Calculations on I4/mmm In(001)/P-4m2 HgCdTe2(001) [zincblende (100)] with r2SCAN+rVV10 (remark: this method failed a lab check: work of separation) yield an interface separation energy of 0.42 J/m².
With r2SCAN+rVV10, we obtain for Pm-3m LaSn3(111)/R-3m Bi2GeTe4(0001) (remark: this method failed a lab check: work of separation) an interface separation energy of 0.50 J/m².
Calculations on P-4m2 Ga2AsP(001) [zincblende (100)]/P21/c Bi2O3(10-1) with r2SCAN+rVV10 yield an interface separation energy of 0.89 J/m², a shortest interatomic distance across the interface of 1.82 Å and an interface dipole barrier of 1.50 eV.
Calculations on Fm-3m HfB12(111) on P63/mmc Ti3Al(0001) with r2SCAN+rVV10 yield an interface separation energy of 7.14 J/m², a shortest interatomic distance across the interface of 2.29 Å and a work function of HfB12 minus that of Ti3Al of 0.79 eV.
Calculations on R-3 ZnPdF6(01-12) on Pnma TaVO5(100) with r2SCAN+rVV10 yield an interface separation energy of 0.557 J/m², a shortest interatomic distance across the interface of 1.91 Å and an interface dipole barrier of 0.0747 eV.
Calculations on P63/mmc Mg(10-10)/P4/mmm K2PtCl4(100) with r2SCAN+rVV10 (remark: this method failed a lab check: work of separation) yield an interface separation energy of 0.25 J/m².
Calculations on Pm-3m RbAu(110)/P21/c HfO2(10-1) with r2SCAN+rVV10 yield an interface separation energy of 0.87 J/m², a shortest interatomic distance across the interface of 2.63 Å and an interface dipole barrier of -1.13 eV.
Calculations on P63/mmc V2AlC(0001)/P63/mmc Ta4AlC3(0001) with r2SCAN+rVV10 yield an interface separation energy of 5.50 J/m², a shortest interatomic distance across the interface of 2.59 Å and a work function of V2AlC minus that of Ta4AlC3 of 0.19 eV.
With r2SCAN+rVV10, we obtain for P-3m1 PtSe2(0001)/P63/mmc InGaO3(0001) (remark: this method failed a lab check: work of separation) an interface separation energy of 0.32 J/m².
With r2SCAN+rVV10, we obtain for Fm-3m LiF(100) on Cmc21 Bi2GeO5(110) an interface separation energy of 0.473 J/m², a shortest interatomic distance across the interface of 2.02 Å and an interface dipole barrier of 0.732 eV.
With r2SCAN+rVV10, we obtain for I4/mmm MoSi2(001)/R-3m B(01-12) (remark: this method failed a lab check: work of separation) an interface separation energy of 3.14 J/m².
With r2SCAN+rVV10, we obtain for R-3m Ba2NF(01-12)/P-3m1 CaMg2Bi2(0001), lattice match 2 an interface separation energy of 0.756 J/m², a shortest interatomic distance across the interface of 2.00 Å and an interface dipole barrier of -1.57 eV.
Calculations on I4/mmm WSi2(001)/P63/mmc Ru(0001) with r2SCAN+rVV10 yield an interface separation energy of 4.89 J/m², a shortest interatomic distance across the interface of 2.29 Å and a work function of WSi2 minus that of Ru of -0.56 eV.
Calculations on Fm-3m NbN(100) on R3m MoS2(0001) with r2SCAN+rVV10 (remark: this method failed a lab check: work of separation) yield an interface separation energy of 0.89 J/m².
Calculations on Im-3m Ta(111)/P63mc CdS(10-10) with r2SCAN+rVV10 (remark: this method failed a lab check: work of separation) yield an interface separation energy of 2.76 J/m².
Calculations on P63/mcm Hf5Si3(0001)/P63/mmc InSe(0001) with r2SCAN+rVV10 (remark: this method failed a lab check: work of separation) yield an interface separation energy of 2.24 J/m².